{"formula": "V₅MnRu₂", "sg": "I4/mmm", "xc": "r²SCAN", "ρλ product along the least favorable axis [×10⁻¹⁶ Ω m²]": 13.6, "spin polarization of the current [%]": 27}
{"formula": "Au₂Ga", "sg": "P2₁/m", "xc": "r²SCAN", "ρλ product along the least favorable axis [×10⁻¹⁶ Ω m²]": 13.1}
{"formula": "TiCr₃Ni₁₂", "sg": "P4/mmm", "xc": "r²SCAN", "ρλ product along the least favorable axis [×10⁻¹⁶ Ω m²]": 27.6, "spin polarization of the current [%]": 18}
{"formula": "Sc₃Rh₂Ir", "sg": "P3̄m1", "xc": "r²SCAN", "ρλ product along the least favorable axis [×10⁻¹⁶ Ω m²]": 19.8}
{"formula": "Ta₃H₂", "sg": "C2/m", "xc": "r²SCAN", "ρλ product along the least favorable axis [×10⁻¹⁶ Ω m²]": 13.8}
{"formula": "Ba₂Cu₆GaAl", "sg": "R3̄m", "xc": "r²SCAN", "ρλ product along the least favorable axis [×10⁻¹⁶ Ω m²]": 20.3}
{"formula": "Sr4BiP2", "sg": "I-42d", "xc": "r2SCAN+rVV10", "ρλ product along the least favorable axis [×10⁻¹⁶ Ω m²]": 40.8}
{"formula": "MgMn2S4", "sg": "I41/amd", "xc": "r²SCAN", "ρλ product along the least favorable axis [×10⁻¹⁶ Ω m²]": 62.5}
{"formula": "Mg5RhAu2", "sg": "Pbam", "xc": "r²SCAN", "ρλ product along the least favorable axis [×10⁻¹⁶ Ω m²]": 21.5}
{"formula": "NbMnB₂", "sg": "Pnma", "xc": "r²SCAN", "ρλ product along the least favorable axis [×10⁻¹⁶ Ω m²]": 32.5}
{"formula": "Sc₃Zr₃MnTe₂", "sg": "P6̄2m", "xc": "r²SCAN", "ρλ product along the least favorable axis [×10⁻¹⁶ Ω m²]": 111}
{"formula": "Co₄Ga₃Ge", "sg": "R3", "xc": "r²SCAN", "ρλ product along the least favorable axis [×10⁻¹⁶ Ω m²]": 21.5, "spin polarization of the current [%]": 47}